Simulation summary

compound, symmetry, case, theory, remark, magnetic moment [μB/atom]
VFeSb2O8F2, P-1, on the lattice of FeVP2O8F2, GAM, -, 0.29
V2O5, P4/nmm, -, HSE06 hybrid DFT, -, 0.00
Fe4Mn4CaRa7O24, R3m, -, r2SCAN meta-GGA, -, 0.70
Ni9Cu2Zn, P4/mmm, -, r2SCAN meta-GGA, -, 0.40
CuTl2KCl5, I4cm, -, r2SCAN+U+rVV10, -, 0.00
RuVO4, Cmmm, on the lattice of TaRuO4, AM05, doubtful: the cell isn't fully relaxed, 0.07
VTiZrSe6, Cm, -, HSE06+D3(BJ), -, 0.17
Ir2FeMn, Cmcm, -, r2SCAN meta-GGA, -, 0.09
PaCuTlTe4, P2_1/m, -, r2SCAN+rVV10, -, 0.00
VPd6Au2, C2/m, -, SOGGA, -, 0.08
CrSn2, P6222, -0.75% biaxial strain in the (0001) plane, HSE06 hybrid DFT, -, 1.16
MnAs2, Pnnm, -, GGA-PBEsol, -, 0.33
V3CrMg2O8, R-3, -, r2SCAN+U, -, 0.21
Zn2CuTeO6, P2_1/c, -, r2SCAN+U, -, 0.00
CuDyAs2, P4/nmm, "(100) face, 3.9 Å film", BEEF-vdW, -, 1.14
Au3Ni4, I4/mmm, "(100) face, 5.5 Å film", r2SCAN meta-GGA, -, 0.49